ZrCuAl (Imma, orthorhombic) by r²SCAN -> energy above hull 17 meV/atom, cohesive energy 4.85 eV/atom, states at Fermi level 0.51 per eV per atom, unenhanced Sommerfeld coefficient 3.63 mJ/(mol K²), density 6.20 g/cm³
Zr2V2C3 (C2/m) by r2SCAN, harmonic, at constant volume -> harmonic heat capacity at 298 K by r2SCAN 127.4 J/(mol K)
ordered TiGe1.5Si0.5 (Pmma, orthorhombic) by r²SCAN -> isochoric heat capacity (50 K) 11.7 J/(mol K), isochoric heat capacity (100 K) 37.2 J/(mol K), isochoric heat capacity (200 K) 60.9 J/(mol K), isochoric heat capacity (298 K) 68.1 J/(mol K), isochoric heat capacity (600 K) 73.2 J/(mol K), isochoric heat capacity (1000 K) 74.1 J/(mol K)
Sc2HfSe4 (C2/m, monoclinic) by r²SCAN -> energy above hull 52 meV/atom, cohesive energy 5.24 eV/atom, states at Fermi level 0.20 per eV per atom, unenhanced Sommerfeld coefficient 3.29 mJ/(mol K²), density 6.03 g/cm³, formation energy with spin-orbit coupling -1.733 eV/atom
PdPt2NiGe2 (P3m1, trigonal), (11-20) slab, t_film = 6.0 Å by PBEsol+DMFT -> electronic heat capacity coefficient γ 11.094 mJ/(mol K²)
Fe2Rh6Ir (C2/m, monoclinic) by r²SCAN -> energy above hull 73 meV/atom, cohesive energy 5.50 eV/atom, states at Fermi level 1.05 per eV per atom, unenhanced Sommerfeld coefficient 22.23 mJ/(mol K²), density 12.54 g/cm³, formation energy with spin-orbit coupling -0.052 eV/atom
Sc2Fe (P-1) by r²SCAN -> energy above hull 108 meV/atom, cohesive energy 4.21 eV/atom, states at Fermi level 0.64 per eV per atom, unenhanced Sommerfeld coefficient 4.53 mJ/(mol K²), density 4.07 g/cm³
AgIn2 with gallium occupying 4 out of 16 indium sites by r²SCAN -> volume change on forming from the elements -3.52 %, heat of formation 0.00236 eV/atom, energy above competing phases 0.040 eV/atom
ZnBeSe2 (Pmn2_1, orthorhombic) by r²SCAN -> isochoric heat capacity (50 K) 23.2 J/(mol K), isochoric heat capacity (100 K) 50.8 J/(mol K), isochoric heat capacity (200 K) 77.2 J/(mol K), isochoric heat capacity (298 K) 87.6 J/(mol K), isochoric heat capacity (600 K) 96.4 J/(mol K), isochoric heat capacity (1000 K) 98.4 J/(mol K)
Sc2FeCo3 (R-3m, rhombohedral) by PBEsol+DMFT -> electronic heat capacity coefficient γ 55.380 mJ/(mol K²)
VNi2 (Cmcm, orthorhombic) by PBEsol+DMFT -> electronic heat capacity coefficient γ 15.525 mJ/(mol K²)
Sr2CaYTe4 (P2/m, monoclinic) by r2SCAN+rVV10 -> energy above hull 28 meV/atom, cohesive energy 4.43 eV/atom, states at Fermi level 0.29 per eV per atom, unenhanced Sommerfeld coefficient 5.44 mJ/(mol K²), density 5.10 g/cm³, formation energy with spin-orbit coupling -1.860 eV/atom
AgSn2Sb (R-3m, rhombohedral) by r2SCAN+rVV10 -> energy above hull 116 meV/atom, cohesive energy 3.12 eV/atom, states at Fermi level 0.39 per eV per atom, unenhanced Sommerfeld coefficient 3.64 mJ/(mol K²), density 7.54 g/cm³, formation energy with spin-orbit coupling 0.111 eV/atom
Sc2CuZn3 (Pmm2, orthorhombic) by r²SCAN -> energy above hull 14 meV/atom, cohesive energy 3.09 eV/atom, states at Fermi level 0.50 per eV per atom, unenhanced Sommerfeld coefficient 7.14 mJ/(mol K²), density 5.81 g/cm³
Ag2CrCl6 (P-1, triclinic) by r2SCAN+U+rVV10 -> energy above hull 34 meV/atom, states at Fermi level 0.28 per eV per atom, unenhanced Sommerfeld coefficient 5.94 mJ/(mol K²), density 3.89 g/cm³
Laves phase RbBi2 by r2SCAN+rVV10 -> energy above hull 0.0 meV/atom, cohesive energy 2.35 eV/atom, states at Fermi level 0.40 per eV per atom, unenhanced Sommerfeld coefficient 2.79 mJ/(mol K²), density 7.67 g/cm³
scandium tantalate (ScTaO4) (P2_1/c, monoclinic) by r²SCAN -> lowest optical phonon at the zone centre (negative if imaginary) 79.05 cm⁻¹, mean linear thermal expansion coefficient at 300 K 4.434 10⁻⁶/K, mean Grüneisen parameter at 300 K 1.075, heat capacity at constant pressure at 300 K 113.34 J/(mol K), entropy at 298.15 K 109.26 J/(mol K)
L10 titanium aluminide (TiAl) by PBEsol+DMFT -> electronic heat capacity coefficient γ 5.852 mJ/(mol K²)
Sc4CS2 (Cmmm, orthorhombic) by r²SCAN -> energy above hull 38 meV/atom, cohesive energy 5.72 eV/atom, states at Fermi level 0.45 per eV per atom, unenhanced Sommerfeld coefficient 7.35 mJ/(mol K²), density 3.30 g/cm³
MgSe2 (Pnnm) by r2SCAN+rVV10, harmonic -> ratio of the lowest phonon gap's upper edge to its lower (1 if there is no gap) by r2SCAN 1.31, zero-point energy by r2SCAN 31.8 meV per atom, vibrational entropy at 298 K by r2SCAN 102.0 J/(mol K)
rock-salt chromium nitride (CrN) (Fm-3m, cubic) by r²SCAN -> isochoric heat capacity (50 K) 1.4 J/(mol K), isochoric heat capacity (100 K) 9.6 J/(mol K), isochoric heat capacity (200 K) 26.6 J/(mol K), isochoric heat capacity (298 K) 36.2 J/(mol K), isochoric heat capacity (600 K) 45.8 J/(mol K), isochoric heat capacity (1000 K) 48.4 J/(mol K) [observed: heat capacity 52.35 J/(mol K) (298.15 K)]
FePd4ZnGa2 (P4/mmm, tetragonal) by r²SCAN -> energy above hull 71 meV/atom, cohesive energy 4.01 eV/atom, states at Fermi level 0.41 per eV per atom, unenhanced Sommerfeld coefficient 7.76 mJ/(mol K²), density 10.06 g/cm³
Li4Sr2PbGe (Pmm2, orthorhombic) by r²SCAN -> energy above hull 7 meV/atom, cohesive energy 2.57 eV/atom, states at Fermi level 0.11 per eV per atom, unenhanced Sommerfeld coefficient 2.00 mJ/(mol K²), density 4.01 g/cm³, formation energy with spin-orbit coupling -0.505 eV/atom
Sc3MgO (Pm-3m, cubic) by r²SCAN -> isochoric heat capacity (50 K) 14.5 J/(mol K), isochoric heat capacity (100 K) 54.5 J/(mol K), isochoric heat capacity (200 K) 96.5 J/(mol K), isochoric heat capacity (298 K) 110.5 J/(mol K), isochoric heat capacity (600 K) 121.0 J/(mol K), isochoric heat capacity (1000 K) 123.5 J/(mol K)
Sr6Au3Zn (P2_1/m, monoclinic) by r²SCAN -> energy above hull 62 meV/atom, cohesive energy 2.75 eV/atom, states at Fermi level 0.66 per eV per atom, unenhanced Sommerfeld coefficient 15.5 mJ/(mol K²), density 5.51 g/cm³, formation energy with spin-orbit coupling -0.504 eV/atom
Ga3AlN4 (Cm) by r²SCAN -> isochoric heat capacity (50 K) 11.2 J/(mol K), isochoric heat capacity (100 K) 44.0 J/(mol K), isochoric heat capacity (200 K) 97.6 J/(mol K), isochoric heat capacity (298 K) 134.4 J/(mol K), isochoric heat capacity (600 K) 178.4 J/(mol K), isochoric heat capacity (1000 K) 191.2 J/(mol K)
α-Mn-type Sc5Re24 by r²SCAN -> energy above hull 0.0 meV/atom, cohesive energy 7.19 eV/atom, states at Fermi level 0.46 per eV per atom, unenhanced Sommerfeld coefficient 31.0 mJ/(mol K²), density 17.11 g/cm³, formation energy with spin-orbit coupling -0.246 eV/atom
Co5Ga4Ge (P4/mmm, tetragonal) by r²SCAN -> energy above hull 42 meV/atom, cohesive energy 4.02 eV/atom, states at Fermi level 0.34 per eV per atom, unenhanced Sommerfeld coefficient 8.0 mJ/(mol K²), density 9.15 g/cm³
MgNiSi2O6 (C2/c) by r2SCAN+U -> isochoric heat capacity (50 K) 10 J/(mol K), isochoric heat capacity (100 K) 49 J/(mol K), isochoric heat capacity (200 K) 119 J/(mol K), isochoric heat capacity (298 K) 162 J/(mol K), isochoric heat capacity (600 K) 218 J/(mol K), isochoric heat capacity (1000 K) 237 J/(mol K)
Ti3Ru4Zn (P4/mmm, tetragonal) by r²SCAN -> energy above hull 8 meV/atom, cohesive energy 5.74 eV/atom, states at Fermi level 0.47 per eV per atom, unenhanced Sommerfeld coefficient 8.88 mJ/(mol K²), density 9.00 g/cm³
V4Fe3Co (P4/mmm) by r²SCAN -> energy above hull 80 meV/atom, cohesive energy 4.74 eV/atom, states at Fermi level 0.73 per eV per atom, unenhanced Sommerfeld coefficient 13.68 mJ/(mol K²), density 7.22 g/cm³
HfZr5Al3 (P6_3/mcm, hexagonal) by r²SCAN -> energy above hull 25 meV/atom, cohesive energy 5.44 eV/atom, states at Fermi level 0.80 per eV per atom, unenhanced Sommerfeld coefficient 16.92 mJ/(mol K²), density 6.46 g/cm³, formation energy with spin-orbit coupling -0.378 eV/atom